Task: estimate the HSE06 + SOC result for electrons in TiGeO4 [P21/c].
Answer: highest power factor over relaxation time (300 K) 5.8 ×10¹⁰ W/(m K² s), highest power factor over relaxation time (600 K) 24 ×10¹⁰ W/(m K² s) and highest power factor over relaxation time (900 K) 47 ×10¹⁰ W/(m K² s)

Q: What does HSE06 + SOC give for electrons in the conduction band of SrGa4O7 [#15]?
A: The highest power factor over relaxation time (300 K) is 2.5 ×10¹⁰ W/(m K² s), the highest power factor over relaxation time (600 K) is 7.0 ×10¹⁰ W/(m K² s) and the highest power factor over relaxation time (900 K) is 13 ×10¹⁰ W/(m K² s).

Q: What does r²SCAN + SOC give for hole carriers in Ag5(PO4)Te [#129] (remark: The undoped crystal's own electrons and holes change the coefficient by 10 μV/K or more up to 10¹⁹ per cm³ at 900 K, and the second set's often at heavier doping and lower temperature too. Those values hang on the gap, and on giving electrons and holes the same relaxation time. r2SCAN usually makes a gap too narrow. HSE06 gives these bands a gap of 1.37 eV)?
A: The highest power factor over relaxation time (300 K) is 19 ×10¹⁰ W/(m K² s), the highest power factor over relaxation time (600 K) is 53 ×10¹⁰ W/(m K² s) and the highest power factor over relaxation time (900 K) is 77 ×10¹⁰ W/(m K² s).

Q: What does r²SCAN + SOC give for hole carriers in Sr3ZnSb2O9 [#164]?
A: The highest power factor over relaxation time (300 K) is 42 ×10¹⁰ W/(m K² s), the highest power factor over relaxation time (600 K) is 66 ×10¹⁰ W/(m K² s) and the highest power factor over relaxation time (900 K) is 76 ×10¹⁰ W/(m K² s).

Q: What does HSE06 + SOC give for electrons in the conduction band of ordered Hf0.5Ti0.5S2 [#10]?
A: The highest power factor over relaxation time (with a coefficient of at least 100 microvolt per K, 300 K) is 19 ×10¹⁰ W/(m K² s).

Q: What does r²SCAN + SOC give for hole carriers in Tl3TaS4 [#217]?
A: The highest power factor over relaxation time (300 K) is 27 ×10¹⁰ W/(m K² s), the highest power factor over relaxation time (600 K) is 43 ×10¹⁰ W/(m K² s) and the highest power factor over relaxation time (900 K) is 52 ×10¹⁰ W/(m K² s).

Q: What does r²SCAN + SOC give for electrons in the conduction band of Sr4LaO(BO3)3 [#8]?
A: The highest power factor over relaxation time (300 K) is 3.1 ×10¹⁰ W/(m K² s), the highest power factor over relaxation time (600 K) is 8.0 ×10¹⁰ W/(m K² s) and the highest power factor over relaxation time (900 K) is 13 ×10¹⁰ W/(m K² s).

Task: estimate the HSE06 + SOC result for electrons in In3GaF6 [Fmmm].
Answer: highest power factor over relaxation time (300 K) 18 ×10¹⁰ W/(m K² s), highest power factor over relaxation time (600 K) 48 ×10¹⁰ W/(m K² s) and highest power factor over relaxation time (900 K) 74 ×10¹⁰ W/(m K² s)